Calculated properties

Task: estimate the DFT (r2SCAN) result for Nb6Mo5Rh [Immm, no. 71].
Answer: Re ε_r at 633 nm wavelength -11 and imaginary part of the dielectric function at 633 nm 32

Task: estimate the HSE06 with spin–orbit coupling result for holes in ThGeTe [I4/mmm].
Answer: thermoelectric power (TEP) at 900 K with doping of 1e+21 per cubic centimetre 52 uV/K